Calculated properties

When Ag2HgSe4Si [Pmn21] is calculated with r²SCANh, the volume is 25.7 Å³/atom.
We ran r²SCAN+SOC on Ga2Ge3La4Si3 [C2] and found that its volume is 23.0 Å³/atom.
When the nickel copper germanide Ni2CuGe4 [R-3m] is calculated with r2SCAN meta-GGA, the volume is 14.8 Å³/atom.
When TmNi2OsBe2 [Cmmm] is calculated with DFT-LDA, the volume is 12.1 Å³/atom.